Computed values

Calculations on the trigonal K2 Na7 Sb3 (10-11) surface (space group P-3m1, No. 164) with r2SCAN yield a γ_surf of 0.33 J/m2.